Simulation summary

According to r2SCAN+rVV10, harmonic, MgSe$_{2}$ (space group Pnnm, #58) has a ratio of the lowest phonon gap's upper edge to its lower (1 if there is no gap) by r2SCAN of 1.31, a zero-point energy by r2SCAN of 31.8 meV per atom and a vibrational entropy at 298 K by r2SCAN of 102.0 J/(mol K).
According to r2SCAN, harmonic, SnNb$_{12}$Ge$_{3}$ (space group Fm$\bar{3}$, #202) has a ratio of the lowest phonon gap's upper edge to its lower (1 if there is no gap) by r2SCAN of 1, a zero-point energy by r2SCAN of 27.5 meV per atom and a vibrational entropy at 298 K by r2SCAN of 563 J/(mol K).
At the r2SCAN, harmonic level, Al$_{4}$Ru$_{3}$Ni (space group Im$\bar{3}$m, #229) shows a ratio of the lowest phonon gap's upper edge to its lower (1 if there is no gap) by r2SCAN of 1, a zero-point energy by r2SCAN of 46.1 meV per atom and a vibrational entropy at 298 K by r2SCAN of 191.2 J/(mol K).
According to r2SCAN+rVV10, harmonic, InCd$_{2}$NaTe$_{4}$ (space group I$\bar{4}$2m, #121) has a ratio of the lowest phonon gap's upper edge to its lower (1 if there is no gap) by r2SCAN of 1.07, a zero-point energy by r2SCAN of 20.0 meV per atom and a vibrational entropy at 298 K by r2SCAN of 376.0 J/(mol K).
At the r2SCAN, harmonic level, CsCl-type GaIr (space group Pm$\bar{3}$m, #221) shows a ratio of the lowest phonon gap's upper edge to its lower (1 if there is no gap) by r2SCAN of 1, a zero-point energy by r2SCAN of 27.8 meV per atom and a vibrational entropy at 298 K by r2SCAN of 71.2 J/(mol K).
According to r2SCAN, harmonic, MgThSbN (space group P4/nmm, #129) has a ratio of the lowest phonon gap's upper edge to its lower (1 if there is no gap) by r2SCAN of 1, a zero-point energy by r2SCAN of 41.0 meV per atom and a vibrational entropy at 298 K by r2SCAN of 123.6 J/(mol K).
At the r2SCAN, harmonic level, ZrYN$_{2}$ (space group P4/nmm, #129) shows a ratio of the lowest phonon gap's upper edge to its lower (1 if there is no gap) by r2SCAN of 1.04, a zero-point energy by r2SCAN of 58.3 meV per atom and a vibrational entropy at 298 K by r2SCAN of 80.8 J/(mol K).
At the r2SCAN, harmonic level, BaPbScTaO6 (space group R3m) shows a ratio of the lowest phonon gap's upper edge to its lower (1 if there is no gap) by r2SCAN of 1.04, a zero-point energy by r2SCAN of 54.7 meV per atom and a vibrational entropy at 298 K by r2SCAN of 254 J/(mol K).
According to r2SCAN, harmonic, Zn$_{16}$S$_{15}$ (space group I$\bar{4}$3m, #217) has a ratio of the lowest phonon gap's upper edge to its lower (1 if there is no gap) by r2SCAN of 1.31, a zero-point energy by r2SCAN of 38.8 meV per atom and a vibrational entropy at 298 K by r2SCAN of 949 J/(mol K).
At the r2SCAN, harmonic level, In$_{2}$Ag$_{3}$Ca (space group C2/m, #12) shows a ratio of the lowest phonon gap's upper edge to its lower (1 if there is no gap) by r2SCAN of 1, a zero-point energy by r2SCAN of 18.8 meV per atom and a vibrational entropy at 298 K by r2SCAN of 278.4 J/(mol K).
According to r2SCAN, harmonic, Ag2MgGeS4 (space group I-42m) has a ratio of the lowest phonon gap's upper edge to its lower (1 if there is no gap) by r2SCAN of 1.09, a zero-point energy by r2SCAN of 36.8 meV per atom and a vibrational entropy at 298 K by r2SCAN of 272.8 J/(mol K).
At the r2SCAN, harmonic level, ZnCuPr (space group Pnma, #62) shows a ratio of the lowest phonon gap's upper edge to its lower (1 if there is no gap) by r2SCAN of 1, a zero-point energy by r2SCAN of 20.9 meV per atom and a vibrational entropy at 298 K by r2SCAN of 127.2 J/(mol K).
According to r2SCAN, harmonic, Ta$_{4}$Zr$_{4}$N$_{11}$ (space group C2/m, #12) has a ratio of the lowest phonon gap's upper edge to its lower (1 if there is no gap) by r2SCAN of 1.06, a zero-point energy by r2SCAN of 71.3 meV per atom and a vibrational entropy at 298 K by r2SCAN of 348 J/(mol K).
According to r2SCAN, harmonic, palladium diarsenide (PdAs2) (space group Pnnm, #58) has a ratio of the lowest phonon gap's upper edge to its lower (1 if there is no gap) by r2SCAN of 1, a zero-point energy by r2SCAN of 33.2 meV per atom and a vibrational entropy at 298 K by r2SCAN of 93.6 J/(mol K).
At the r2SCAN, harmonic level, t-lanthanum vanadate (LaVO4) shows a ratio of the lowest phonon gap's upper edge to its lower (1 if there is no gap) by r2SCAN of 1.06, a zero-point energy by r2SCAN of 68.4 meV per atom and a vibrational entropy at 298 K by r2SCAN of 127.8 J/(mol K).
According to r2SCAN+rVV10, harmonic, magnesium cyanamide (MgCN2) (space group Cmcm, #63) has a ratio of the lowest phonon gap's upper edge to its lower (1 if there is no gap) by r2SCAN of 1.19, a zero-point energy by r2SCAN of 111.3 meV per atom and a vibrational entropy at 298 K by r2SCAN of 58.0 J/(mol K).